Computed values

| crystal | space group | functional | remark | result |
|---|---|---|---|---|
| ScGa3O6 | Pna21 | r²SCAN | - | unit cell volume (Z = 4) 430.4 Å³ |
| body-centered cubic Al | - | r²SCAN+D3(BJ) | - | unit cell volume (2 atoms) 31.58 Å³; volume per atom 15.79 Å³ |
| Ag3PdGaO4 | No. 129 | r²SCAN | - | unit cell volume 260.3 Å³; number of formula units Z 2; volume per atom 14.46 Å³ |
| AlGeS3 | No. 162 | HSE06+D3 | - | unit cell volume (Z = 2) 204.8 Å³ |
| Bi3As5Te6 | No. 6 | MACE-MPA-0 (machine-learned potential) | - | unit cell volume (14 atoms) 427.0 Å³; volume per atom 30.50 Å³ |
| CdZnS2 | No. 156 | r²SCAN | - | unit cell volume 89.10 Å³; number of formula units Z 1 |
| MgCu2 | No. 141 | GGA-PBEsol | - | unit cell volume (Z = 4) 167.3 Å³ |
| ZrGaSi2 | No. 51 | r²SCAN | - | unit cell volume (80 atoms) 1445 Å³ |
| CdZn3O4 | No. 156 | GGA-PBE | - | unit cell volume 107.2 Å³; number of atoms in the cell 8 |
| SrSiNb2O8 | No. 12 | GGA-PBEsol | - | unit cell volume (24 atoms) 343.2 Å³ |
| TiPd2Ag4 | No. 12 | r²SCAN | - | unit cell volume (14 atoms) 228.8 Å³ |
| Sn3Br8 | P21/c | LDA | - | unit cell volume 639.2 Å³; number of atoms in the cell 22; volume per atom 29.05 Å³ |
| RbMgAs | No. 129 | r²SCAN | - | unit cell volume (6 atoms) 172.0 Å³ |
| willemite-II Si3N4 | - | GGA-PBE | - | unit cell volume (28 atoms) 273.4 Å³ |
| HfZr3S3Se5 | No. 8 | rev-vdW-DF2 | - | unit cell volume 579.7 Å³; number of formula units Z 2 |
| In2Al2NAs3 | Cm | HSE | - | unit cell volume 345.4 Å³; number of atoms in the cell 16 |
| YInSe3 | No. 62 | GGA-PBEsol | - | unit cell volume 488.4 Å³; number of atoms in the cell 20 |
| Ba2Mg2P2O | No. 139 | mBEEF | - | unit cell volume 314.0 Å³; number of atoms in the cell 14; volume per atom 22.43 Å³ |
| CsAg3Te2 | No. 12 | r²SCAN+rVV10 | - | unit cell volume 705.1 Å³; number of formula units Z 4 |
| beta-Ag8SnSe6 | - | B3LYP | it relaxed far from the starting structure | unit cell volume (Z = 2) 785.7 Å³ |
| LiGaSe2 | No. 160 | GGA-PBE | - | unit cell volume (hexagonal axes, Z = 3) 290.2 Å³ |
| LiYRhAs | No. 216 | GGA-PBEsol | - | unit cell volume 255.9 Å³; number of formula units Z 4; volume per atom 16.00 Å³ |
| ZrPtSi | Pnma | GGA-PBEsol | - | unit cell volume (Z = 4) 192.8 Å³ |
| MgNiSi | P4/nmm | WC | - | unit cell volume 90.12 Å³; number of atoms in the cell 6 |